Computed values

formula	symmetry	theory	result
Ca3Al3SbSi2O14	P321	r2SCAN meta-GGA	effective e_33 along the optimum direction 0.37 C/m2; piezoelectric coefficient d_33 maximized over crystal orientation 4.3 pC/N; largest shear piezoelectric modulus d 10.0 pC/N; magnitude of the hydrostatic piezoelectric coefficient d_h 0.0 pC/N; maximum longitudinal piezoelectric voltage coefficient g_33* 34.1 mV m/N; highest thickness coupling coefficient k_t² 0.7 %
ordered Hg0.5Zn0.5Se	Cm	r²SCAN+rVV10 and r²SCAN	effective e_33 along the optimum direction 0.33 C/m2; piezoelectric coefficient d_33 maximized over crystal orientation 5.9 pC/N; largest shear piezoelectric modulus d 11.1 pC/N; magnitude of the hydrostatic piezoelectric coefficient d_h 0.5 pC/N; maximum longitudinal piezoelectric voltage coefficient g_33* 42.8 mV m/N; highest thickness coupling coefficient k_t² 0.8 %
Al2SiTe	I-42d	r²SCAN+rVV10 and r²SCAN	effective e_33 along the optimum direction 0.19 C/m2; piezoelectric coefficient d_33 maximized over crystal orientation 2.3 pC/N; largest shear piezoelectric modulus d 4.1 pC/N; magnitude of the hydrostatic piezoelectric coefficient d_h 0.0 pC/N; maximum longitudinal piezoelectric voltage coefficient g_33* 21.7 mV m/N; highest thickness coupling coefficient k_t² 0.3 %
La3AlO6	Cmc21	r2SCAN meta-GGA	effective e_33 along the optimum direction 0.21 C/m2; piezoelectric coefficient d_33 maximized over crystal orientation 1.5 pC/N; largest shear piezoelectric modulus d 4.1 pC/N; magnitude of the hydrostatic piezoelectric coefficient d_h 2.9 pC/N; maximum longitudinal piezoelectric voltage coefficient g_33* 9.5 mV m/N; highest thickness coupling coefficient k_t² 0.1 %
NiGaCrO4	P4_122	r²SCAN+U and HSE06	effective e_33 along the optimum direction 0.00 C/m2; piezoelectric coefficient d_33 maximized over crystal orientation 0.0 pC/N; largest shear piezoelectric modulus d 0.1 pC/N; magnitude of the hydrostatic piezoelectric coefficient d_h 0.0 pC/N; maximum longitudinal piezoelectric voltage coefficient g_33* 0.0 mV m/N; highest thickness coupling coefficient k_t² 0.0 %
AgGaSeS	Cc	r2SCAN meta-GGA	effective e_33 along the optimum direction 0.29 C/m2; piezoelectric coefficient d_33 maximized over crystal orientation 6.7 pC/N; largest shear piezoelectric modulus d 16.8 pC/N; magnitude of the hydrostatic piezoelectric coefficient d_h 1.3 pC/N; maximum longitudinal piezoelectric voltage coefficient g_33* 72.5 mV m/N; highest thickness coupling coefficient k_t² 1.0 %
ZnInON	Pmc21	r2SCAN meta-GGA	effective e_33 along the optimum direction 1.26 C/m2; piezoelectric coefficient d_33 maximized over crystal orientation 9.8 pC/N; largest shear piezoelectric modulus d 14.9 pC/N; magnitude of the hydrostatic piezoelectric coefficient d_h 0.6 pC/N; maximum longitudinal piezoelectric voltage coefficient g_33* 73.9 mV m/N; highest thickness coupling coefficient k_t² 5.9 %
MgHgCd2Se4	I-42m	r²SCAN+rVV10 and r²SCAN	effective e_33 along the optimum direction 0.29 C/m2; piezoelectric coefficient d_33 maximized over crystal orientation 6.6 pC/N; largest shear piezoelectric modulus d 11.7 pC/N; magnitude of the hydrostatic piezoelectric coefficient d_h 0.0 pC/N; maximum longitudinal piezoelectric voltage coefficient g_33* 65.7 mV m/N; highest thickness coupling coefficient k_t² 1.0 %
KZn2(BO3)Br2	R32	r2SCAN meta-GGA	effective e_33 along the optimum direction 0.12 C/m2; piezoelectric coefficient d_33 maximized over crystal orientation 2.5 pC/N; largest shear piezoelectric modulus d 5.8 pC/N; magnitude of the hydrostatic piezoelectric coefficient d_h 0.0 pC/N; maximum longitudinal piezoelectric voltage coefficient g_33* 62.7 mV m/N; highest thickness coupling coefficient k_t² 0.4 %
Ti3SnO8	P2	r2SCAN meta-GGA	effective e_33 along the optimum direction 2.04 C/m2; piezoelectric coefficient d_33 maximized over crystal orientation 9.7 pC/N; largest shear piezoelectric modulus d 24.2 pC/N; magnitude of the hydrostatic piezoelectric coefficient d_h 3.8 pC/N; maximum longitudinal piezoelectric voltage coefficient g_33* 24.9 mV m/N; highest thickness coupling coefficient k_t² 3.3 %
ordered Sc0.5Al0.5N	Pmc2_1	r2SCAN meta-GGA	effective e_33 along the optimum direction 3.20 C/m2; piezoelectric coefficient d_33 maximized over crystal orientation 70.4 pC/N; largest shear piezoelectric modulus d 78.1 pC/N; magnitude of the hydrostatic piezoelectric coefficient d_h 21.4 pC/N; maximum longitudinal piezoelectric voltage coefficient g_33* 175 mV m/N; highest thickness coupling coefficient k_t² 34.1 %
Ca11Mn2N10	Cm	r²SCAN and HSE06	effective e_33 along the optimum direction 1.47 C/m2; piezoelectric coefficient d_33 maximized over crystal orientation 35.0 pC/N; largest shear piezoelectric modulus d 83.5 pC/N; magnitude of the hydrostatic piezoelectric coefficient d_h 8.7 pC/N; maximum longitudinal piezoelectric voltage coefficient g_33* 127 mV m/N; highest thickness coupling coefficient k_t² 10.9 %
Sr3Co2NbO9	C2	r²SCAN+U and HSE06	effective e_33 along the optimum direction 2.73 C/m2; piezoelectric coefficient d_33 maximized over crystal orientation 32.1 pC/N; largest shear piezoelectric modulus d 144 pC/N; magnitude of the hydrostatic piezoelectric coefficient d_h 2.0 pC/N; maximum longitudinal piezoelectric voltage coefficient g_33* 47.5 mV m/N; highest thickness coupling coefficient k_t² 5.1 %
BaAg2GeSeS3	P1	r²SCAN+rVV10 and r²SCAN	effective e_33 along the optimum direction 0.21 C/m2; piezoelectric coefficient d_33 maximized over crystal orientation 4.9 pC/N; largest shear piezoelectric modulus d 11.2 pC/N; magnitude of the hydrostatic piezoelectric coefficient d_h 2.3 pC/N; maximum longitudinal piezoelectric voltage coefficient g_33* 47.4 mV m/N; highest thickness coupling coefficient k_t² 0.7 %
AuInSe2	I-42m	r²SCAN+rVV10 and r²SCAN	effective e_33 along the optimum direction 0.02 C/m2; magnitude of the hydrostatic piezoelectric coefficient d_h 0.0 pC/N; highest thickness coupling coefficient k_t² 0.0 %; peak electromechanical coupling k² of the shear thickness mode 0.1 %; max. e31,f (clamped film) 0.04 C/m2; energy-harvesting figure of merit FOM_max 0.03 GPa
Bi4MgO8	P1	r2SCAN meta-GGA	effective e_33 along the optimum direction 2.76 C/m2; piezoelectric coefficient d_33 maximized over crystal orientation 64.5 pC/N; largest shear piezoelectric modulus d 139 pC/N; magnitude of the hydrostatic piezoelectric coefficient d_h 10.8 pC/N; maximum longitudinal piezoelectric voltage coefficient g_33* 204 mV m/N; highest thickness coupling coefficient k_t² 25.5 %